Computed values

Ca2CdIn (P4/mmm) by PET-OMat-S (machine-learned potential) → bulk modulus 32 GPa
RuFeCoGa (No. 216) by r²SCAN+rVV10 → magnetic moment per atom 1.19 μB/atom
K2NiF4-type Ba2SnO4, point defect Se(O) (next to 2 Sn), 1 in 20 by HSE06 → c 13.23 Å, average of the 2 shortest interatomic distances from the doping site 2.498 Å, change in average atomic volume 5.847 %
a-La20Al20O60, point defect Te(Al) by HSE06 (remark: this method missed its lab check; a learned potential made the glass; often inside a band) → SD of vertical charge transition level from E_VBM across defect sites (q: +2 → +3) 0.52 eV, SD of vertical charge transition level from E_VBM across defect sites (q: +1 → +2) 0.05 eV, SD of vertical charge transition level from E_VBM across defect sites (q: +1 → 0) 0.21 eV
SrV2TeO8 (C2/m) by r2SCAN → elastic stiffness constant C11 58.8 GPa, elastic stiffness constant C12 34.5 GPa, elastic stiffness constant C13 24.6 GPa, elastic stiffness constant C22 147 GPa, elastic stiffness constant C23 61.0 GPa, elastic stiffness constant C33 103 GPa
zincblende CdO by PBEsol → average lattice thermal conductivity at 300 K 14.65 W/mK, lattice thermal conductivity (κxx + κyy + κzz)/3 at 300 K with one isotope per element 15.17 W/mK
HfSiO4 (No. 141), point defect F(O) by HSE06 → metastable (0/+1) donor level above the valence band 6.21 eV, metastable (0/+1) donor level below the conduction band 1.03 eV
Cr2GeN (No. 63) by r2SCAN → formation energy from the elements -0.35 eV per atom
Y2CSb (No. 166) by r2SCAN → ε′(633 nm) 0.90, imaginary part of the relative permittivity at 633 nm 11
Cd2(CN2)F2 (C2/m) by r2SCAN → electron DOS effective mass 0.66 mₑ, Nc at 300 K 1.4e+19 per cm³, spacing of the two lowest CBs 2.10 eV, hole mass 1.5 mₑ, DOS effective mass m*_DOS (holes) 2.8 mₑ, effective valence band density of states (300 K) 1.1e+20 per cm³
C2H5O3Re (No. 14), at 3 GPa by HSE06+D3 → computed lowest direct bandgap 4.918 eV
Na3Ag3P2 (No. 166) by r2SCAN → formation energy from the elements -0.31 eV per atom
La4Ir2Sn (No. 63) by r2SCAN → La–Ir nearest-neighbor distance 2.76 Å, La–Sn nearest-neighbor distance 3.24 Å
NbFeNiAl (No. 216) by r2SCAN → 400–700 nm absorption cross section per volume of a sphere in water in the small-particle limit 8.1 μm²/μm³, 700–1350 nm absorption cross section per volume of a sphere in water in the small-particle limit 2.8 μm²/μm³
ordered Sr0.75Ca0.25Se (No. 65), at 600 K by r²SCAN+rVV10 → κ_lat 4.3 W/mK, lattice thermal conductivity without isotope scattering 4.3 W/mK, phonon thermal conductivity κph in grains of size 100 nm 3.0 W/mK, lattice thermal diffusivity (D_lat) 3.0 mm²/s, volumetric heat capacity at constant volume 1.40 MJ/(m³ K), heat-capacity-weighted anharmonic linewidth-to-frequency ratio in percent 2.2
Ca2Ni3Sn5 (No. 72) by r2SCAN → DOS at EF 0.38 per eV per atom
CaLa2YRu (No. 123) by r2SCAN → number of electrons per f.u. not assigned to any atom 0.16
RbLiCl2 (Cmcm) by r²SCAN+rVV10 → elastic stiffness constant C11 38.5 GPa, elastic stiffness constant C12 22.7 GPa, elastic stiffness constant C13 9.7 GPa, elastic stiffness constant C22 37.7 GPa, elastic stiffness constant C23 13.3 GPa, elastic stiffness constant C33 36.4 GPa
NpOBr4 (No. 87) by r²SCAN+rVV10 → electron DOS effective mass 6.7 mₑ, Nc at 300 K 4.3e+20 per cm³, spacing of the two lowest conduction bands in the spin channel of the CBM 0.00 eV, hole mass 2.0 mₑ, DOS effective mass m*_DOS (holes) 2.2 mₑ, effective valence band density of states (300 K) 8.3e+19 per cm³
Sr4CaAu2O8 (No. 139) by r2SCAN → modulus of rigidity (G) 29.9 GPa, Young's modulus 81.8 GPa, negative ratio of transverse to axial strain 0.37, density ρ 6.91 g/cc, bulk modulus of elasticity 102 GPa, A^U 16
Ag7Sb (No. 225) by r2SCAN (remark: metallic, and in good metals electrons carry most of the heat) → Pugh's ratio B/G 3.96, vl 3.53 km s⁻¹, S-wave velocity VS 1.53 km s⁻¹, average acoustic velocity 1.73 km s⁻¹, ΘD 196 K, minimal lattice thermal conductivity (k_min) 0.53 W/mK
La2Ir3ZnP4 (No. 115) by r2SCAN → imaginary dielectric function ε2 (interband only) at 0.5 eV 43, imaginary dielectric function ε2 (interband only) at 0.75 eV 29, imaginary dielectric function ε2 (interband only) at 1 eV 23, imaginary dielectric function ε2 (interband only) at 1.25 eV 18, imaginary dielectric function ε2 (interband only) at 1.5 eV 15, imaginary dielectric function ε2 (interband only) at 2 eV 11
Cu3NbSe3S (No. 160), free carriers (electrons) by r²SCAN with spin–orbit coupling → Seebeck coefficient α for a doping density of 1e+18/cm³ at 600 K -699 μV K⁻¹, Seebeck coefficient α for a doping density of 1e+19/cm³ at 600 K -500 μV K⁻¹, Seebeck coefficient α for a doping density of 1e+20/cm³ at 600 K -304 μV K⁻¹, Seebeck coefficient α for a doping density of 1e+21/cm³ at 600 K -122 μV K⁻¹
SiTe (Cmc21) by r²SCAN and r²SCAN+rVV10 → refractive index for light polarized along the a axis 3.458, nb 2.995, refractive index nc (E ∥ c) 3.333